DFT results

PET-OMAD-S+D3(BJ) (machine-learned potential) predicts that LiNbO3-type ZnGeO3 (R3c, no. 161) has a unit cell volume (hexagonal axes, 30 atoms) of 281.9 Å³.
r2SCAN meta-GGA predicts that RbVCl6 (C2/m) has a cell volume (16 atoms) of 465.6 Å³ and a volume per atom of 29.10 Å³.
DFT-LDA gives 1T-Sc2CCl2 a unit cell volume of 84.83 Å³ and a number of formula units Z of 1.
revTPSS gives Zr4SeS (P-6m2) a cell volume V of 124.7 Å³ and a number of formula units Z of 1.
rVV10 predicts that orthorhombic RbSb (P2_12_12_1, no. 19) has a unit-cell volume of 688.5 Å³, a number of atoms in the cell of 16 and a volume per atom of 43.03 Å³.
DFT (PBEsol) predicts that rhombohedral Al3FeTiZr (R3m, no. 160) has a cell volume (hexagonal axes, Z = 3) of 279.4 Å³.
PET-OMAD-S (machine-learned potential) gives monoclinic In5BN6 (Cm, no. 8) a conventional cell volume of 330.3 Å³ and a number of formula units Z of 2.
DFT (PBEsol) predicts that tetragonal RuTiCa2O6 (P4/mmm, no. 123) has a volume of the conventional unit cell of 113.7 Å³ and a number of atoms in the cell of 10.
DFT-LDA gives Y2HTe2 (P-6m2) a unit cell volume (5 atoms) of 109.7 Å³.
r2SCAN meta-GGA gives cubic Ir6ScYB (F-43m, no. 216) a cell volume of 533.0 Å³, a number of atoms in the cell of 36 and a volume per atom of 14.81 Å³.
r2SCAN+rVV10 predicts that monoclinic Si2Bi2Se (P2/m, no. 10) has a cell volume V of 2197 Å³, a number of atoms in the cell of 80 and a volume per atom of 27.46 Å³.
PBE+D3(BJ) predicts that hexagonal GaBNP (P-6m2, no. 187) has a conventional cell volume of 59.51 Å³ and a number of atoms in the cell of 4.